{"compound": "Hf2ZrCo2", "space_group": "P4/mbm, no. 127", "method": "r2SCAN meta-GGA", "unit-cell volume [Å³]": 172.8, "number of atoms in the cell": 10, "volume per atom [Å³]": 17.28}
{"compound": "Cu4AgSn", "space_group": "F-43m, no. 216", "method": "r2SCAN meta-GGA", "volume of the unit cell (Z = 4) [Å³]": 340.3}
{"compound": "Sr2Ca", "space_group": "R-3m, no. 166", "method": "r2SCAN meta-GGA", "unit cell volume (hexagonal axes, 9 atoms) [Å³]": 469.0, "volume per atom [Å³]": 52.11}
{"compound": "RbGaTe2", "space_group": "I4/mcm, no. 140", "method": "r2SCAN meta-GGA", "volume of the conventional unit cell [Å³]": 557.0, "number of atoms in the cell": 16}
{"compound": "MgAg2SnS4", "space_group": "I-4", "method": "PET-OMat-S (machine-learned potential)", "unit-cell volume (Z = 2) [Å³]": 390.8}
{"compound": "BaSrC3", "space_group": "P-1, no. 2", "method": "r2SCAN meta-GGA", "volume of the conventional unit cell (Z = 2) [Å³]": 189.8}
{"compound": "HfZrN2Se", "space_group": "P-6m2", "method": "r2SCAN meta-GGA", "unit cell volume (Z = 4) [Å³]": 302.4}
{"compound": "MgLa3O", "space_group": "Pm-3m, no. 221", "method": "SCAN", "cell volume [Å³]": 132.7, "number of atoms in the cell": 5}